| formula | symmetry | case | functional | remark | result |
|---|---|---|---|---|---|
| zinc blende CSi | - | N-vacancy pair (N_C–v_C) | HSE06 | - | Eb (Fermi energy at the valence band edge, energy released on pairing) -0.89 eV; Eb (Fermi energy at mid-gap, energy released on pairing) -0.89 eV; Eb (Fermi energy at the conduction band edge, energy released on pairing) 0.54 eV; Eb (neutral defects, energy released on pairing) 0.47 eV |
| quartz-type GeO2 | - | N-Y pair (N_O–Y_Ge) | PBE0 | N_O–Y_Ge(+3) can rearrange into a lower defect; N_O–Y_Ge(+3) may not be converged; N_O–Y_Ge can rearrange into a lower defect; a lower state of N_O–Y_Ge(+3) may be missing; the host may rearrange around N_O(+2); Y_Ge can rearrange into a lower defect; the host may rearrange around Y_Ge(+1) | Eb ((N_O–Y_Ge) (q = +3) formed from N_O (q = +2) + Y_Ge (q = +1), energy released on pairing) 2.48 eV |
| monoclinic HfO2 | P21/c | La on Hf's site next to Sc on Hf's site | r2SCAN | - | Eb ((La_Hf–Sc_Hf) (q = -2) formed from La_Hf (q = -1) + Sc_Hf (q = -1), energy released on pairing) -0.11 eV |
| cubic diamond (C) | - | Ge-H pair (Ge_C–H_i) | HSE06 | - | Eb (Fermi energy at the valence band edge, energy released on pairing) 0.27 eV; Eb (Fermi energy at the conduction band edge, energy released on pairing) -0.32 eV |
| CuAu-I ordered In0.5Ga0.5As | - | Zn-Zn pair (Zn_Ga–Zn_Ga), ordered alloy | HSE06 | - | Eb (Fermi energy at the valence band edge, energy released on pairing) -0.29 eV; Eb (Fermi energy at mid-gap, energy released on pairing) -0.29 eV; Eb (Fermi energy at the conduction band edge, energy released on pairing) -0.29 eV; Eb (neutral defects, energy released on pairing) -0.29 eV |
| monoclinic ZrO2 | P21/c | La on Zr's site next to Y on Zr's site | PBE0 | - | Eb ((La_Zr–Y_Zr) (q = 0) formed from La_Zr (q = 0) + Y_Zr (q = 0), energy released on pairing) 0.83 eV; Eb ((La_Zr–Y_Zr) (q = -2) formed from La_Zr (q = -1) + Y_Zr (q = -1), energy released on pairing) -0.12 eV |
| alpha-Al2O3 | - | Ga-vacancy pair (Ga_Al–v_O) | HSE06 | some electrons of Ga_Al(-2) may be the host's own | Eb ((Ga_Al–v_O) (q = -2) formed from Ga_Al (q = -2) + v_O (q = 0), energy released on pairing) 1.79 eV |
| GaInO4Zn | P2/m | N-F pair (N_O–F_i), ordered alloy | PBE0 | N_O–F_i(+2) can rearrange into a lower defect; N_O–F_i can rearrange into a lower defect; the host may rearrange around N_O(+3); N_O(+3) may not be converged; F_i can rearrange into a lower defect | Eb ((N_O–F_i) (q = +2) formed from N_O (q = +3) + F_i (q = -1), energy released on pairing) 1.38 eV |